DFT results

| crystal | symmetry | system | theory | remark | result |
|---|---|---|---|---|---|
| amorphous As36Ge28S36 | - | - | r2SCAN+rVV10 | a learned potential made the glass | density 3.87 g/cm³ |
| non-crystalline La–Si–O (18.2 at.% La, 18.2 at.% Si and 63.6 at.% O) | - | C_i center, mean over sites | HSE06 | this method failed its lab check; a learned potential made the glass | effective correlation energy U (charge -3) -0.63 eV |
| monoclinic BMgPd3 | C2 | - | r2SCAN | - | volume 13.9 Å³ per atom |
| monoclinic BrPrS | P2_1/c | - | r2SCAN+rVV10 | - | electron density of states mass 1.3 m_e; effective density of conduction states at 300 K 3.9e+19 per cm³; distance to the next conduction band 0.08 eV; hole mass 1.1 m_e; hole density of states mass 5.7 m_e; effective density of valence states at 300 K 3.4e+20 per cm³ |
| Sc7Co2S2 | Imm2 | - | r2SCAN | - | states at the Fermi level per eV per atom of its element (Sc 3d) 0.66; states at the Fermi level per eV per atom of its element (Co 3d) 0.41; states at the Fermi level per eV per atom of its element (S 3p) 0.022 |
| CuNpO4 | P21/c | - | HSE06 | - | calculated band gap 2.90 eV |
| monoclinic AlNbO4 | C2/m | (110) surface, 3.6 Å film | rVV10 | - | surface electron affinity 3.52 eV |
| triclinic Ba3InN | P-1 | - | r2SCAN+rVV10 | - | quadrupole coupling size (N) 0.288 MHz; highest NQR line (N) 0.249 MHz |
| orthorhombic NiPtRhZr | Pmmm | - | r2SCAN | - | field gradient Vzz (Zr) 1.69 ×10²¹ V/m²; field gradient's asymmetry (Zr) 0.90; quadrupole coupling size (Zr) 7.19 MHz; highest NQR line (Zr) 1.93 MHz; field gradient Vzz (Ni) -1.15 ×10²¹ V/m²; field gradient's asymmetry (Ni) 0.65 |
| rhombohedral NSc4 | R-3m | - | r2SCAN | - | formation energy -0.84 eV per atom |
| tetragonal ordered PbS0.25Se0.5Te0.25 | P4/mmm | -0.5% biaxial strain in the (001) plane | GFN1-xTB (tight binding) | - | lowest optical phonon at the zone centre (negative if imaginary) -129.3 cm⁻¹ |
| tetragonal As2CaRh2 | I4/mmm | - | r2SCAN | - | interband ε2 (3 eV) 10; interband ε2 (5 eV) 6.0 |